First-principles data

Ni₁₆GaSi₃₁ (No. 217) by LDA → enthalpy of formation -0.5 eV per atom
gadolinium sulfofluoride (GdSF) (No. 129) by r2SCAN → bulk modulus B 111 GPa
CoPd₄Zn (No. 123) by HSE06 → calculated band gap Eg 0.0 eV
Ca2NiAuN (P4/mmm) by r2SCAN → EFG tensor eigenvalue Vzz for Ca -5.49 ×10²¹ V/m², EFG asymmetry (Ca) 0.10, magnitude of the Ca quadrupole coupling constant 5.42 MHz, highest-frequency Ca NQR line 1.16 MHz, EFG tensor eigenvalue Vzz for Ni -2.21 ×10²¹ V/m², EFG asymmetry (Ni) 0.00
In₂ZrF₁₁ (No. 72) by r2SCAN shifted to the HSE06 gap → threshold energy for direct absorption of 1 per micrometer 3.12 eV, calculated excess of the optical onset over the energy gap 0.11 eV, threshold energy for direct absorption of 10 per micrometer 3.35 eV, absorption coefficient at 589 nm from direct transitions 0.00 per μm, ideal solar conversion efficiency of a 0.5 micron thick PV cell without phonon-assisted absorption 3.1 %
TiMnNi2Ir2Al2 (P-4m2) by r2SCAN → local magnetic moment on Ti -0.06 μ_B, local magnetic moment on Mn 3.64 μ_B, local magnetic moment on Ni 0.55 μ_B, local magnetic moment on Ir 0.13 μ_B
CaYAu2 (Amm2) by r2SCAN → calculated band gap Eg 0.0 eV
Ti₅Ga₃Al (No. 193) by r2SCAN → log-log slope of magnetic moment versus volume 4.79, bulk modulus B 118 GPa
Ti₃Al₂O (No. 213) by r2SCAN → NN Ti–O separation 2.15 Å, Al–Al nearest-neighbor distance 2.54 Å
Li2PbO3 (C2/c) by r2SCAN → electron polaron coupling constant α 1.57, electron polaron binding energy Ep 97 meV, polaron effective mass m*p (electron) 0.49 mₑ, hole Fröhlich coupling constant 3.02, hole polaron stabilization energy 190 meV, average energy of the polar longitudinal-optic modes 60 meV
rhombohedral CuAlO₂ (011̄2)/RbErO₂ (0001) heterostructure by r2SCAN+rVV10 with HSE06 band edges (remark: 4f levels left out) → VBM of CuAlO₂ relative to RbErO₂ -2.38 eV, CBM of CuAlO₂ relative to RbErO₂ -3.97 eV
BaBr₂·H₂O (No. 62) by r2SCAN → volume 21 Å^3/atom